Calculated properties

Within r2SCAN, intermetallic LaZrIr₂Al (I4̄m2, #119) is found to have a cell volume of 208.0 Å³ and a number of atoms in the cell of 10.
the copper manganese chromium oxide CuMnCrO₄ (Imma, #74) was studied in r²SCAN+U, where its cell volume equals 288.4 Å³ and its number of formula units Z equals 4.
Within HSE06+D3, Br₂ISi (C2/m, #12) is found to have a cell volume of 653.6 Å³ and a number of formula units Z of 4.
TlPbI3 (Pm-3m) was studied in BLYP, where its cell volume (5 atoms) equals 276.0 Å³.
Within PBEsol, the strontium mercury phosphide Sr₃Hg₂P₄ (C2/m, #12) is found to have a cell volume of 431.8 Å³ and a number of atoms in the cell of 18.
the lanthanum copper antimonide LaCuSb₂ (P4/nmm, #129) was studied in r2SCAN, where its cell volume (Z = 2) equals 201.0 Å³.
CNNbW (P4/mmm, #123) was studied in PBE, where its cell volume equals 42.50 Å³ and its number of atoms in the cell equals 4.
Within PET-OMat-S (machine-learned potential), the silver zinc aluminum selenide AgZn₂AlSe₄ (Pm, #6) is found to have a cell volume (8 atoms) of 197.6 Å³ and a volume per atom of 24.70 Å³.
intermetallic Gd₂RuAl (P6₃cm, #185) was studied in PBE+U, where its cell volume equals 547.2 Å³ and its number of atoms in the cell equals 24.
the magnesium cadmium tin selenide MgCdSnSe₃ (Cm, #8) was studied in HSE06, where its cell volume (Z = 2) equals 284.1 Å³.
Within r²SCAN+rVV10, Cs4AsI (Pmc21) is found to have a cell volume (12 atoms) of 585.7 Å³.
Within PET-OMat-S (machine-learned potential), RbAgCl2 (P-3m1) is found to have a cell volume (Z = 1) of 114.1 Å³.
the barium calcium telluride BaCa₄Te₅ (C2/m, #12) was studied in PET-OMat-S (machine-learned potential), where its cell volume equals 701.0 Å³, its number of formula units Z equals 2 and its volume per atom equals 35.05 Å³.
Al2InP3 (P3m1) was studied in LDA, where its cell volume equals 129.1 Å³ and its number of atoms in the cell equals 6.
AuGaSSe (R3m, #160) was studied in rVV10, where its cell volume (hexagonal axes) equals 596.0 Å³, its number of atoms in the cell equals 24 and its volume per atom equals 24.83 Å³.
Within r2SCAN, Ta3V2CN4 (P3m1) is found to have a cell volume of 100.7 Å³, a number of atoms in the cell of 10 and a volume per atom of 10.07 Å³.
Within PBEsol, aluminium antimonide (Cmcm, #63) is found to have a cell volume of 183.9 Å³ and a number of atoms in the cell of 8.
Within r²SCAN+U, Ca4TiO5 (Cmcm) is found to have a cell volume of 1044 Å³ and a number of atoms in the cell of 80.
Within PW91, C₂GeRe₄SiY₂ (Amm2, #38) is found to have a cell volume (20 atoms) of 321.8 Å³.
Within BEEF-vdW, cadmium tetraphosphide (P2₁/c, #14) is found to have a cell volume (10 atoms) of 213.4 Å³.
Sr2Pd3AuAl4 (P-4m2) was studied in r2SCAN, where its cell volume (Z = 1) equals 204.0 Å³ and its volume per atom equals 20.40 Å³.
the rhenium osmium aluminum silicide Re₇OsAl₈Si₈ (I4mm, #107) was studied in r2SCAN, where its cell volume equals 645.1 Å³ and its number of atoms in the cell equals 48.
Within r2SCAN, CsCl-type caesium bromide (Pm3̄m, #221) is found to have a cell volume (2 atoms) of 81.18 Å³ and a volume per atom of 40.59 Å³.
Within r2SCAN, the lithium copper indium oxide LiCuIn₂O₄ (P3̄m1, #164) is found to have a cell volume (8 atoms) of 97.76 Å³.